{"formula": "benitoite-type BaTiSi3O9", "xc": "vdW-DF-cx", "ΔE_f [eV per atom]": -3.0}
{"formula": "monoclinic Hf8VMo", "sg": "P2/m", "case": "1 + 1 superlattice", "xc": "DFT (PBEsol)", "ΔE_f [eV per atom]": 0.1}
{"formula": "hexagonal CsTaCl3", "sg": "P63/mmc", "xc": "PET-MAD-S 1.6 (machine-learned potential)", "ΔE_f [eV per atom]": -1.4}
{"formula": "perovskite CaHfO3", "xc": "r2SCAN meta-GGA", "ΔE_f [eV per atom]": -3.7, "lab value": "formation enthalpy = -433 kcal/mol (298 K)"}